First-principles data

| compound | symmetry | case | functional | remark | result |
|---|---|---|---|---|---|
| Ba2WMoO8 | I-4 | - | r2SCAN meta-GGA | - | valence-band hole effective mass within the ab plane 3.6 m_0; mh* (∥ c) 9.3 m_0 |
| CuLaSe2 | P21/c | zirconium replacing lanthanum, defect formation energy minimized over growth conditions | r2SCAN with HSE06 band edges | further charges may be stable | defect formation energy of the +1 charge state for EF at the valence band edge 0.36 eV; defect formation energy of the -1 charge state for EF at the valence band edge 3.49 eV |
| MoV4Zr | F-43m | neutral molybdenum-site vacancy, 24-atom supercell, elemental reference states | optB88-vdW | doubtful: it includes the strain energy of another functional's geometry | formation enthalpy 4.57 eV |
| 6H-A NiBa3Sb2O9 | - | - | r2SCAN+U | - | bulk elastic modulus 116 GPa |
| TaBa3NaO6 | R-3c | tantalum-site vacancy | DD-RSH-CAM | further charges may be stable | E(-/3-) - E_VBM 2.96 eV; E_CBM - E(-/3-) 3.38 eV; E(3-/4-) - E_VBM 3.49 eV; E_CBM - E(3-/4-) 2.85 eV; E(4-/5-) - E_VBM 3.50 eV; E_CBM - E(4-/5-) 2.84 eV |
| CaF2 (calcium fluoride) | Fm-3m | - | r2SCAN meta-GGA | - | centroid of the Ca-projected phonon DOS 230 cm⁻¹; centroid of the F-projected phonon DOS 273 cm⁻¹ |
| AuNb3C | Cmcm | - | r2SCAN meta-GGA | - | formation energy per atom -0.40 eV per atom |
| AlIrNiZr | F-43m | - | r2SCAN meta-GGA | - | separation of the two highest valence bands in the VBM spin channel 0.00 eV |